First-principles data

Crystal; Space group; Theory; Remark; Result
triclinic C10H8N2O8Se2V2; P-1, No. 2; r2SCAN+rVV10; -; "volume of the unit cell (64 atoms) 705.9 Å³; volume per atom 11.03 Å³"
Cs2AgBiCl6 double perovskite; Fm-3m; SevenNet-0 (machine-learned potential); -; volume of the unit cell (40 atoms) 1316 Å³
Pt4Pd3Al; I4/mmm; BEEF-vdW; -; "volume of the unit cell 248.0 Å³; number of formula units Z 2; volume per atom 15.50 Å³"
triclinic Sn15In31MoSbTe16; P1, No. 1; r2SCAN+rVV10; -; volume of the unit cell (Z = 1) 2285 Å³
trigonal ReLi2Br6; P-31m, No. 162; rVV10; not the ground state; "volume of the unit cell 232.2 Å³; number of formula units Z 1"
BaCa2S3; P-3m1; r2SCAN meta-GGA; -; "volume of the unit cell 157.6 Å³; number of atoms in the cell 6"
tetragonal strontium selenate; I4_1/a, No. 88; r2SCAN meta-GGA; -; "volume of the unit cell 334.1 Å³; number of formula units Z 4"
Al5N3As2; Cm; SOGGA; -; "volume of the unit cell 284.6 Å³; number of atoms in the cell 20"
Mg2SO; P4/mmm; r2SCAN meta-GGA; -; "volume of the unit cell 55.02 Å³; number of formula units Z 1"
tetragonal Mo2Ba3O7; I4/mmm, No. 139; HSE06 hybrid DFT; -; volume of the unit cell (24 atoms) 354.0 Å³
orthorhombic In4Cu2Ag; Fmm2, No. 42; r2SCAN+D4; -; "volume of the unit cell 544.5 Å³; number of atoms in the cell 28"
orthorhombic ordered Hf0.5Zr0.5Au; Pmmm, No. 47; DFT-LDA; -; volume of the unit cell (4 atoms) 72.92 Å³
monoclinic SnTi2O5; P2_1/c, No. 14; r2SCAN meta-GGA; -; "volume of the unit cell 430.1 Å³; number of atoms in the cell 32; volume per atom 13.44 Å³"
tetragonal MgRa2O2F2; I4/mmm, No. 139; r2SCAN meta-GGA; -; "volume of the unit cell 242.2 Å³; number of formula units Z 2"
MnBe2Si; I-4m2; r2SCAN meta-GGA; -; volume of the unit cell (Z = 2) 78.00 Å³
monoclinic Ga2Ag2SeTe3; C2, No. 5; r2SCAN meta-GGA; -; "volume of the unit cell 466.8 Å³; number of formula units Z 2"
Zr4AgC2; P63/mmc; r2SCAN meta-GGA; -; "volume of the unit cell 243.9 Å³; number of formula units Z 2"
orthorhombic VTiZrO6; Pna2_1, No. 33; r2SCAN+U; -; volume of the unit cell (Z = 4) 376.2 Å³
tetragonal Heusler MnRh2Sb; -; r2SCAN meta-GGA; -; "volume of the unit cell 122.3 Å³; number of atoms in the cell 8"
monoclinic Pd6AuCu3; C2, No. 5; DFT (PBEsol); -; "volume of the unit cell 278.9 Å³; number of atoms in the cell 20"
Rh3Pt; I4/mmm; r2SCAN meta-GGA; -; volume of the unit cell (Z = 2) 112.8 Å³
monoclinic V2Se5; C2/c, No. 15; PET-OMat-S (machine-learned potential); -; "volume of the unit cell 599.8 Å³; number of atoms in the cell 28"
LuAlSi2O7; C2; r2SCAN meta-GGA; -; volume of the unit cell (Z = 2) 237.0 Å³
tetragonal Gd4CBi2; I4/mmm, No. 139; r2SCAN meta-GGA; -; volume of the unit cell (14 atoms) 384.7 Å³